Calculated properties

At the DFT (r2SCAN) level, LiAlSiO4·H2O (Pna21) shows a vibrational entropy (50 K) of 8 J/(mol K), a vibrational entropy (100 K) of 31 J/(mol K), a vibrational entropy (200 K) of 86 J/(mol K), a vibrational entropy (298 K) of 136 J/(mol K), a vibrational entropy (600 K) of 258 J/(mol K) and a vibrational entropy (1000 K) of 366 J/(mol K).